r²SCAN+rVV10 with HSE06 band edges run on C6H3N2SBr (space group P-1), missing H atom, 2i, frac. coords. 0.16 0.39 0.13, atomic μ fixed by the host's decomposition phases (remark: further charges may be stable) finished: E_f(q = +1, E_F = E_VBM) = 2.34 eV, E_f(q = 0, E_F = E_VBM) = 1.80 eV, E_f(q = -1, E_F = E_VBM) = 4.82 eV
r2SCAN meta-GGA run on Y4RhPt3 (space group Pmm2), (010) face, Y2RhPt termination above Y2Pt2 finished: E_vac − E_F = 3.5 eV
r2SCAN meta-GGA run on V3FeRh4 (space group Pmc21) finished: cell volume per atom = 13 Å³ per atom
r2SCAN meta-GGA run on TiMoZn4 (space group F-43m) finished: distance between nearest zinc atoms = 2.45 angstrom, first-neighbor distance r(Mo–Zn) = 2.88 angstrom, first-neighbor distance r(Ti–Zn) = 2.89 angstrom
r²SCAN+rVV10 run on CaIn4SnSe8 (space group R3m) finished: width of the photon-energy range with hyperbolic dispersion = 0.00 eV, mean imaginary part of the interband dielectric function from 800 to 2500 nm = 1.6
r²SCAN+U run on NiTcF6 (space group R-3) finished: first-neighbor distance r(Tc–F) = 1.94 angstrom, first-neighbor distance r(Ni–F) = 2.00 angstrom
r2SCAN meta-GGA run on Cu4TeSe2S (space group I-4) finished: average QTAIM charge of Cu = 0.46 e, average QTAIM charge of Te = -0.07 e, average QTAIM charge of Se = -0.52 e, average QTAIM charge of S = -0.74 e
r2SCAN meta-GGA run on AgTiTeO6 (space group C2/c) finished: mean on-site force constant Φ_ii of Ag = 143 N/m, mean on-site force constant Φ_ii of Ti = 323 N/m, mean on-site force constant Φ_ii of Te = 685 N/m, mean on-site force constant Φ_ii of O = 226 N/m
r²SCAN+rVV10 run on Al9Sb7Te3 (space group Cm), (100) face finished: specific surface energy = 0.6 J/m2
r2SCAN meta-GGA run on Mg2Pd2Zn3 (space group C2/m) finished: ρλ product along the least favorable axis = 20.1 ×10⁻¹⁶ Ω m²
r²SCAN+rVV10 run on Sn2Te (space group Cmcm), (010) face finished: E_vac − E_F = 4.8 eV
HSE06 hybrid DFT run on glassy O-La-Si (18.2 at.% La and 18.2 at.% Si, balance O), Pt dopant on a Si site (remark: this method missed its lab check; a learned potential made the glass; often inside a band) finished: standard deviation over sites of the vertical charge transition level above the VBM, charge 0 to +1 = 0.19 eV, standard deviation over sites of the vertical charge transition level above the VBM, charge -2 to -3 = 0.36 eV
r2SCAN meta-GGA run on ZrAuSn2 (space group P4/nmm) finished: average volume of zirconium atoms by Bader partitioning = 16.2 Å³, average volume of gold atoms by Bader partitioning = 21.6 Å³, average volume of tin atoms by Bader partitioning = 24.1 Å³
r2SCAN meta-GGA run on ZrTiRu (space group Imma) finished: ρλ product along the least favorable axis = 16.5 ×10⁻¹⁶ Ω m²
RPBE run on InSn4Bi (space group C2/m), (112) face finished: specific surface energy = 0.2 J/m2
r2SCAN meta-GGA run on DyAsSe (space group Pnma) finished: ε″ (interband, 0.5 eV) = 17, ε″ (interband, 0.75 eV) = 21, ε″ (interband, 1 eV) = 15, ε″ (interband, 1.25 eV) = 17, ε″ (interband, 1.5 eV) = 17, ε″ (interband, 2 eV) = 16
HSE06+D3 run on (NH4)8Sn(TeBr6)3Br6 (space group Pm-3m) finished: calculated band gap = 2.3 eV
r2SCAN meta-GGA run on Ca3TeO6 (space group R-3) finished: static dielectric constant = 9
r²SCAN+rVV10 run on Lu (10-10) deposited on Ag3PS4 (110) (remark: this method failed a lab check: work of separation) finished: work of interfacial separation = 2.89 J/m2
r2SCAN meta-GGA run on La2CuIn8 (space group P4/mmm) finished: ρλ product along the least favorable axis = 24.5 ×10⁻¹⁶ Ω m²
r2SCAN meta-GGA run on NdPmAl2O6 (space group Imm2) finished: first-neighbor distance r(Al–O) = 1.89 angstrom, first-neighbor distance r(Pm–O) = 2.36 angstrom, first-neighbor distance r(Nd–O) = 2.37 angstrom
r²SCAN+rVV10 with HSE06 band edges run on Er2O2Se (0001) grown on InVO4 (010) (remark: 4f levels left out) finished: hole barrier from Er2O2Se into InVO4 = 3.95 eV, electron barrier from InVO4 into Er2O2Se = 2.28 eV
r2SCAN meta-GGA run on V6InAl (space group Pm-3) (remark: metallic, and in good metals electrons carry most of the heat) finished: Pugh's ductility index (B/G) = 2.26, longitudinal sound velocity = 5.50 km/s, transverse speed of sound = 2.90 km/s, average elastic wave velocity v_m = 3.25 km/s, Θ_D = 391 K, κ_ph,min = 1.0 W/m-K
r2SCAN meta-GGA run on YRh2Zn2 (space group P4/mbm) finished: Y 4d contribution to N(E_F) in states per eV per Y atom = 0.25, Rh 4d contribution to N(E_F) in states per eV per Rh atom = 0.25, Zn 3d contribution to N(E_F) in states per eV per Zn atom = 0.006